r2SCAN + spin-orbit coupling predicts that Rb$_2$PtC$_2$ [P$\bar{3}$m1] (remark: The undoped crystal's own electrons and holes change the coefficient by 10 μV/K or more up to 10¹⁹ per cm³ at 900 K, and the second set's often at heavier doping and lower temperature too. Those values hang on the gap, and on giving electrons and holes the same relaxation time. r2SCAN usually makes a gap too narrow. HSE06 gives these bands a gap of 1.49 eV) has a undoped Seebeck coefficient with scattering by density of states (600 K) of -570 μV/K and a undoped Seebeck coefficient with scattering by density of states (900 K) of -300 μV/K. HSE06 + spin-orbit coupling gives Y$_2$AgP$_2$O [C2/m] a undoped Seebeck coefficient with scattering by density of states (300 K) of -140 μV/K, a undoped Seebeck coefficient with scattering by density of states (600 K) of -108 μV/K and a undoped Seebeck coefficient with scattering by density of states (900 K) of -95 μV/K. r2SCAN + spin-orbit coupling gives ZnIn$_2$SnAs$_4$ [I$\bar{4}$2m] (remark: The undoped crystal's own electrons and holes change the coefficient by 10 μV/K or more up to 10¹⁸ per cm³ at 300 K, up to 10¹⁹ at 600 K and up to 10¹⁹ at 900 K, and the second set's often at heavier doping and lower temperature too. Those values, of which some even have their sign reversed, hang on the gap, and on giving electrons and holes the same relaxation time. r2SCAN usually makes a gap too narrow. HSE06 gives these bands a gap of 0.49 eV) a undoped Seebeck coefficient with scattering by density of states (300 K) of -178 μV/K, a undoped Seebeck coefficient with scattering by density of states (600 K) of -79 μV/K and a undoped Seebeck coefficient with scattering by density of states (900 K) of -55 μV/K. HSE06 + spin-orbit coupling predicts that La$_2$Te$_2$S [Cmc2$_1$] has a undoped Seebeck coefficient with scattering by density of states (900 K) of -878 μV/K. r2SCAN + spin-orbit coupling gives BaSrGaGeN [P2$_1$/m] (remark: The undoped crystal's own electrons and holes change the coefficient by 10 μV/K or more up to 10¹⁹ per cm³ at 300 K, up to 10²⁰ at 600 K and up to 10²⁰ at 900 K, and the second set's often at heavier doping and lower temperature too. Those values hang on the gap, and on giving electrons and holes the same relaxation time. r2SCAN usually makes a gap too narrow. HSE06 gives these bands a gap of 0.37 eV) a undoped Seebeck coefficient with scattering by density of states (300 K) of 138 μV/K, a undoped Seebeck coefficient with scattering by density of states (600 K) of 103 μV/K and a undoped Seebeck coefficient with scattering by density of states (900 K) of 96 μV/K. r2SCAN + spin-orbit coupling gives SrCaMgP$_2$ [Cmc2$_1$] a undoped Seebeck coefficient with scattering by density of states (900 K) of -585 μV/K. r2SCAN + spin-orbit coupling gives BaAuSe$_3$ [P2$_1$/m] (remark: The undoped crystal's own electrons and holes change the coefficient by 10 μV/K or more up to 10²¹ per cm³ at 300 K, up to 10²¹ at 600 K and up to 10²¹ at 900 K, and the second set's often at heavier doping and lower temperature too. Those values, of which some even have their sign reversed, hang on the overlap, and on giving electrons and holes the same relaxation time. r2SCAN can close a real gap. HSE06 gives these bands no gap) a undoped Seebeck coefficient with scattering by density of states (300 K) of 1 μV/K, a undoped Seebeck coefficient with scattering by density of states (600 K) of 2 μV/K and a undoped Seebeck coefficient with scattering by density of states (900 K) of 1 μV/K. HSE06 + spin-orbit coupling predicts that Nb$_2$NiRuSn$_2$ [I$\bar{4}$2d] has a undoped Seebeck coefficient with scattering by density of states (900 K) of -126 μV/K. HSE06 + spin-orbit coupling predicts that PdV2O6 [C2/c] has a undoped Seebeck coefficient with scattering by density of states (900 K) of 332 μV/K. r2SCAN + spin-orbit coupling predicts that Mg$_2$ScNbN$_4$ [P2/m] (remark: The undoped crystal's own electrons and holes change the coefficient by 10 μV/K or more up to 10¹⁸ per cm³ at 600 K and up to 10¹⁹ at 900 K, and the second set's often at heavier doping and lower temperature too. Those values, of which some even have their sign reversed, hang on the gap, and on giving electrons and holes the same relaxation time. r2SCAN usually makes a gap too narrow. HSE06 gives these bands a gap of 1.08 eV) has a undoped Seebeck coefficient with scattering by density of states (300 K) of -687 μV/K, a undoped Seebeck coefficient with scattering by density of states (600 K) of -422 μV/K and a undoped Seebeck coefficient with scattering by density of states (900 K) of -304 μV/K. r2SCAN + spin-orbit coupling gives Ba$_2$Bi$_2$O$_2$S$_3$ [C2/m] a undoped Seebeck coefficient with scattering by density of states (900 K) of 56 μV/K. HSE06 + spin-orbit coupling gives YSc5N6 [C2/m] a undoped Seebeck coefficient with scattering by density of states (600 K) of -411 μV/K and a undoped Seebeck coefficient with scattering by density of states (900 K) of -305 μV/K. r2SCAN + spin-orbit coupling predicts that MgTiN$_2$ [R$\bar{3}$m] (remark: The undoped crystal's own electrons and holes change the coefficient by 10 μV/K or more up to 10¹⁸ per cm³ at 600 K and up to 10¹⁹ at 900 K, and the second set's often at heavier doping and lower temperature too. Those values hang on the gap, and on giving electrons and holes the same relaxation time. r2SCAN usually makes a gap too narrow. HSE06 gives these bands a gap of 1.27 eV) has a undoped Seebeck coefficient with scattering by density of states (300 K) of 262 μV/K, a undoped Seebeck coefficient with scattering by density of states (600 K) of 78 μV/K and a undoped Seebeck coefficient with scattering by density of states (900 K) of 4 μV/K. r2SCAN + spin-orbit coupling gives β-BaCu$_4$S$_3$ (remark: The undoped crystal's own electrons and holes change the coefficient by 10 μV/K or more up to 10¹⁸ per cm³ at 300 K, up to 10¹⁹ at 600 K and up to 10²⁰ at 900 K, and the second set's often at heavier doping and lower temperature too. Those values, of which some even have their sign reversed, hang on the gap, and on giving electrons and holes the same relaxation time. r2SCAN usually makes a gap too narrow. HSE06 gives these bands a gap of 0.88 eV) a undoped Seebeck coefficient with scattering by density of states (300 K) of -272 μV/K, a undoped Seebeck coefficient with scattering by density of states (600 K) of -167 μV/K and a undoped Seebeck coefficient with scattering by density of states (900 K) of -131 μV/K. HSE06 + spin-orbit coupling predicts that ordered Sr$_{0.5}$Ca$_{1.5}$Si [Pmc2$_1$] has a undoped Seebeck coefficient with scattering by density of states (600 K) of -607 μV/K and a undoped Seebeck coefficient with scattering by density of states (900 K) of -415 μV/K. r2SCAN + spin-orbit coupling predicts that Ag$_2$SiTe$_2$Se [Cmc2$_1$] (remark: The undoped crystal's own electrons and holes change the coefficient by 10 μV/K or more up to 10¹⁸ per cm³ at 600 K and up to 10¹⁹ at 900 K, and the second set's often at heavier doping and lower temperature too. Those values hang on the gap, and on giving electrons and holes the same relaxation time. r2SCAN usually makes a gap too narrow. HSE06 gives these bands a gap of 1.03 eV) has a undoped Seebeck coefficient with scattering by density of states (600 K) of -523 μV/K and a undoped Seebeck coefficient with scattering by density of states (900 K) of -351 μV/K.